Compound  Symmetry  Functional  Result
Ba₃SnP₃  P2₁/c, monoclinic  r²SCAN+rVV10  unit cell volume (Z = 4) 880.6 Å³
Bi₂SbSe₅  P2/c, monoclinic  r²SCAN+rVV10  cell volume 1825 Å³; number of atoms in the cell 64
ZnSe  P6₃/mmc, hexagonal  LDA  cell volume V 71.49 Å³; number of formula units Z 2
ordered Cs₁.₅Na₀.₅Cl  P3̄m1, trigonal  r²SCAN+rVV10  unit cell volume 311.2 Å³; number of atoms in the cell 6
Ir₂In₂Sn  P6₃/mmc, hexagonal  r2SCAN  unit cell volume 205.6 Å³; number of atoms in the cell 10
Mo₆PtNi₂  P3̄m1, trigonal  HISS  unit cell volume 128.8 Å³; number of formula units Z 1
Tc₃Al₂  P4/nmm, tetragonal  r2SCAN  unit-cell volume 139.2 Å³; number of atoms in the cell 10
ordered MgHf₀.₅Ti₀.₅O₃  R3̄, rhombohedral  r²SCAN+U  conventional cell volume (hexagonal axes, 60 atoms) 651.6 Å³
HfMoCN  P3m1, trigonal  PBEsol  unit cell volume (4 atoms) 43.75 Å³
MgCr4O8  R-3m  MACE-MPA-0 (machine-learned potential)  cell volume (hexagonal axes) 438.0 Å³; number of atoms in the cell 39
ordered Hf₀.₂Ti₀.₈N  C2/m, monoclinic  r2SCAN  conventional cell volume 199.6 Å³; number of atoms in the cell 20
In₄AlP₂As₃  I4̄m2, tetragonal  PBEsol  unit cell volume 518.0 Å³; number of formula units Z 2
NdCu₄P₂  Pnnm, orthorhombic  r2SCAN  unit-cell volume (Z = 6) 617.8 Å³
Cr₂Ni₃Pt₃  Fmmm, orthorhombic  PBEsol  conventional cell volume 405.8 Å³; number of formula units Z 4; volume per atom 12.68 Å³
TiHfZr₂  P4/mmm, tetragonal  HISS+SOC  volume of the conventional unit cell 87.95 Å³; number of formula units Z 1; volume per atom 21.99 Å³
Y₂HfAs₃  P3̄m1, trigonal  AM05  volume of the unit cell (Z = 1) 131.8 Å³
RbK₃O  Pmma, orthorhombic  PBEsol  cell volume (10 atoms) 528.1 Å³
Sr₂Bi₂O₅  Pnma, orthorhombic  revPBE+D3  unit cell volume (36 atoms) 678.6 Å³; volume per atom 18.85 Å³
Th₂ZrPt₃Sn₃  Cm, monoclinic  r2SCAN  conventional cell volume 887.8 Å³; number of atoms in the cell 36
KNa₂B₃O₆  P2₁/c, monoclinic  r2SCAN  volume of the conventional unit cell 568.8 Å³; number of formula units Z 4
YSc₂CuAl₃Ge₂  Amm2, orthorhombic  r2SCAN  unit cell volume 324.0 Å³; number of atoms in the cell 18
Hf₂Ir₂Co₂SnAl  P4̄m2, tetragonal  PET-OMat-S (machine-learned potential)  unit cell volume (8 atoms) 126.4 Å³
Rh₄GaAl₃  P4/mmm, tetragonal  MS1  volume of the conventional unit cell 105.9 Å³; number of formula units Z 1
ZrMo₃N₄  Cmmm, orthorhombic  LDA  unit cell volume (Z = 2) 162.3 Å³